| Compound | Symmetry | Method | Atomic volume [Å3/atom] |
|---|---|---|---|
| trigonal CaMgVI<sub>6</sub> | P312, no. 149 | MACE-MPA-0+D3(BJ) (machine-learned potential) | 36 |
| rhombohedral Tl<sub>2</sub>ZrBr<sub>6</sub> | R-3, no. 148 | rVV10 | 32 |
| FeNi2 | Cmcm | r²SCAN | 11 |
| CsCdAs | P4/nmm | PBEsol | 31 |